Simulation summary

Formula; Symmetry; Functional; Density of states within about 0.2 eV of the Fermi energy [states/eV per atom]
Ta6CN2; P312; DFT (LDA); 0.284